[r²SCAN+U] LiMn2O4 [Pmn21]: volume of the conventional unit cell = 137.6 Å³, number of atoms in the cell = 14
[MACE-MPA-0 (machine-learned potential)] NaCl [R3m]: volume of the conventional unit cell (hexagonal axes) = 744.3 Å³, number of formula units Z = 12
[r²SCAN+rVV10] BaAcTe2 [R-3m]: cell volume V (hexagonal axes, 12 atoms) = 475.3 Å³
[r2SCAN] Nb2VMo [Fm-3m]: cell volume V (Z = 4) = 259.1 Å³
[r2SCAN] Ag2HgSnS3Se [Pm]: conventional cell volume (Z = 2) = 417.5 Å³
[PBEsol] WMoPt2Al4 [Pmmm]: unit cell volume = 118.0 Å³, number of atoms in the cell = 8
[HSE06] SrGa2O4 [Pnma]: volume of the conventional unit cell = 306.7 Å³, number of atoms in the cell = 28
[PBEsol] Hg2STe [R3m]: conventional cell volume (hexagonal axes) = 359.0 Å³, number of formula units Z = 3, volume per atom = 29.91 Å³
[r2SCAN] heazlewoodite-type Ni3Se2: unit-cell volume (hexagonal axes) = 222.9 Å³, number of formula units Z = 3
[PBEsol] Ti4CrMoPt2 [P4/mmm]: cell volume V (8 atoms) = 118.1 Å³, volume per atom = 14.76 Å³
[PET-MAD-S 1.6 (machine-learned potential)] Ga4InP4As [R3m]: unit cell volume (hexagonal axes, 30 atoms) = 654.7 Å³, volume per atom = 21.82 Å³
[r²SCAN+rVV10] Mg2HgTe3 [Imm2]: unit cell volume (Z = 2) = 405.7 Å³
[r²SCAN+SOC] Sc2HfN3 [P-3m1]: unit cell volume (6 atoms) = 68.55 Å³
[r²SCAN+rVV10] BaSrBi6 [Cm]: unit-cell volume = 576.3 Å³, number of formula units Z = 2
[PBEsol] VMo5Ge2 [P-4m2]: volume of the unit cell (8 atoms) = 115.8 Å³
[PBEsol] Nd2Fe2O3Se2 [I4/mmm]: unit cell volume = 278.7 Å³, number of atoms in the cell = 18
[HSE06] HfO2 [Pa-3]: unit-cell volume (Z = 4) = 137.4 Å³
[HISS] MoZr2TiN4 [Cmmm]: unit-cell volume (Z = 2) = 171.6 Å³
[r²SCAN+D4] Ga4TeSe2S [P3m1]: unit-cell volume (8 atoms) = 202.4 Å³, volume per atom = 25.30 Å³
[PBEsol] HgCdSTe [P3m1]: conventional cell volume = 118.2 Å³, number of atoms in the cell = 4
[HSEsol] Na4Li7Cu3SnTe9 [C222_1]: volume of the unit cell = 2310 Å³, number of atoms in the cell = 96
[PBEsol] double perovskite Sr2InReO6: unit cell volume (20 atoms) = 261.1 Å³
[SCAN+rVV10] tetradymite-type Sb2SeTe2 [R-3m]: conventional cell volume (hexagonal axes) = 461.2 Å³, number of atoms in the cell = 15
[HSE06] HfNi4Pt [F-43m]: unit-cell volume = 300.8 Å³, number of formula units Z = 4
[r2SCAN] YScZr2Sb2 [I4mm]: cell volume V (12 atoms) = 292.1 Å³
[PBE+U] Li2MnSeO6 [Pnn2]: cell volume V = 191.6 Å³, number of atoms in the cell = 20
[PET-MAD-S 1.6 (machine-learned potential)] Ga2C3N6 [R-3c]: cell volume (hexagonal axes, Z = 6) = 740.4 Å³, volume per atom = 11.22 Å³
[SevenNet-0 (machine-learned potential)] Zn2Hf7O16 [R-3]: unit cell volume (hexagonal axes, 75 atoms) = 901.1 Å³
[SevenNet-0 (machine-learned potential)] CoNiGeSi [Pmm2]: unit-cell volume (4 atoms) = 49.02 Å³
[SevenNet-l3i5+D3(BJ) (machine-learned potential)] cristobalite-type GeO2 [P4_12_12]: conventional cell volume (12 atoms) = 175.0 Å³
[CAM-B3LYP+SOC] Sr2Ca2Zn2P2BiSb [Cm]: unit-cell volume (Z = 2) = 547.6 Å³
[r²SCAN+rVV10] GdZnInSe3 [Cmcm]: unit cell volume (Z = 4) = 636.5 Å³, volume per atom = 26.52 Å³